{"compound": "ordered Ga₀.₂₅Al₀.₇₅N", "space_group": "Pm, No. 6", "method": "ensemble Monte Carlo (on r²SCAN's valleys corrected by HSE06)", "relative decrease in electron velocity between the peak-velocity field and twice that field [%]": 26, "electron peak velocity v_peak [10⁷ cm/s]": 2.67, "electric field to reach 90% of the maximum electron drift velocity [kV/cm]": 240, "electron drift mobility in the field direction from Monte Carlo simulation [cm² V⁻¹ s⁻¹]": 1300, "field strength at which the electron drift velocity vd peaks [kV/cm]": 370, "mean electron energy ⟨E⟩ (F = 300 kV/cm) [eV]": 0.239}